Computed values

Formula & Space group & Method & Result \\
\hline
monoclinic AuSbS2 & C2/c, No. 15 & r2SCAN+rVV10 & cell volume V (32 atoms) 801.0 Å³; volume per atom 25.03 Å³ \\
cubic MgLiAs & F-43m, No. 216 & DFT (LDA) & cell volume V 225.3 Å³; number of formula units Z 4 \\
hexagonal NaAlO2 (sodium metaaluminate) & P6_3/mmc, No. 194 & DFT-HSE06 & cell volume V (8 atoms) 88.58 Å³ \\
2H delafossite copper(I) gallium oxide & - & optB86b-vdW+U & cell volume V 88.77 Å³; number of atoms in the cell 8 \\
triclinic SnCsS3 & P-1, No. 2 & DFT-HSE06 & cell volume V (10 atoms) 332.2 Å³ \\
monoclinic Ti2ZrHfN2 & P2_1, No. 4 & DFT-PBE & cell volume V 169.8 Å³; number of atoms in the cell 12 \\
trigonal Ge7C & P3m1, No. 156 & DFT-PBEsol & cell volume V (Z = 1) 161.1 Å³; volume per atom 20.14 Å³ \\
triclinic C3H4Se2 & P-1, No. 2 & r2SCAN+rVV10 & cell volume V (18 atoms) 250.7 Å³; volume per atom 13.93 Å³ \\
cubic Rh3Nb & Pm-3m, No. 221 & AM05 & cell volume V (4 atoms) 56.75 Å³ \\
orthorhombic W3NbSi8 & Immm, No. 71 & DFT-r2SCAN & cell volume V 328.5 Å³; number of formula units Z 2; volume per atom 13.69 Å³ \\
rhombohedral ScAsO3 & R3m, No. 160 & r2SCAN+rVV10 & cell volume V (hexagonal axes, 15 atoms) 215.1 Å³ \\
rhombohedral Sc2Te3 (scandium sesquitelluride) & R-3, No. 148 & SCAN+rVV10 & cell volume V (hexagonal axes) 904.3 Å³; number of atoms in the cell 30 \\
orthorhombic Sn2PdYb & Cmcm, No. 63 & DFT-r2SCAN & cell volume V 362.9 Å³; number of atoms in the cell 16 \\
trigonal AlGaCu2O4 & P-3m1, No. 164 & SevenNet-l3i5 (machine-learned potential) & cell volume V 86.17 Å³; number of atoms in the cell 8 \\
hexagonal Co19Lu5B2C4 & P6/mmm, No. 191 & DFT-PBE & cell volume V 346.2 Å³; number of formula units Z 1 \\
Sc2AlN3 & Pnma & DFT-r2SCAN & cell volume V (24 atoms) 320.6 Å³ \\
Li2Mn2Cl7 & C2/m & r2SCAN+U+rVV10 & cell volume V 536.4 Å³; number of atoms in the cell 22 \\
orthorhombic CoY & Cmcm, No. 63 & DFT-PBEsol & cell volume V (Z = 4) 153.9 Å³; volume per atom 19.24 Å³ \\
NiAs-type CoS & P63/mmc & DFT-HSE06 & cell volume V 48.93 Å³; number of atoms in the cell 4 \\
BaSrAuO2I & C2/m & DFT-r2SCAN & cell volume V 643.2 Å³; number of atoms in the cell 24 \\
orthorhombic Pd3Se & Cmcm, No. 63 & DFT-r2SCAN & cell volume V (16 atoms) 266.6 Å³ \\
VHf2Se2S4 & C2/m & rVV10 & cell volume V 399.8 Å³; number of formula units Z 2; volume per atom 22.21 Å³ \\
monoclinic NaHS (sodium bisulfide) & P2_1/m, No. 11 & DFT-PBEsol & cell volume V 98.67 Å³; number of formula units Z 2 \\
tetragonal Al2CuTi & P4/mmm, No. 123 & DFT-r2SCAN & cell volume V (4 atoms) 57.76 Å³ \\
Hf2PbC & P63/mmc & MACE-MPA-0 (machine-learned potential) & cell volume V 143.0 Å³; number of atoms in the cell 8 \\
rhombohedral ordered Mg0.25Zn0.75Rh & R-3m, No. 166 & DFT-r2SCAN & cell volume V (hexagonal axes) 326.6 Å³; number of atoms in the cell 24 \\
LiSr2AgP2 & P-6m2 & DFT-r2SCAN & cell volume V 136.9 Å³; number of atoms in the cell 6; volume per atom 22.82 Å³ \\
IrNiCu2 & Pmm2 & MACE-MPA-0 (machine-learned potential) & cell volume V (4 atoms) 49.77 Å³; volume per atom 12.44 Å³ \\
orthorhombic AuCsO & Cmcm, No. 63 & SevenNet-0 (machine-learned potential) & cell volume V (Z = 4) 379.1 Å³ \\
InAl2BN4 & Amm2 & PBE+D3(BJ) & cell volume V 453.5 Å³; number of formula units Z 4 \\
LiSc(CN2)2 & P2/m & r2SCAN+rVV10 & cell volume V 89.12 Å³; number of atoms in the cell 8 \\
orthorhombic VTa2B4 & Immm, No. 71 & HSEsol & cell volume V (Z = 2) 134.3 Å³ \\